With r²SCAN+rVV10, we obtain for monoclinic Rb3CmAt6 (#5) a total magnetic moment of 7 μB per formula unit and a saturation magnetisation μ_0M_s of 0.15 T.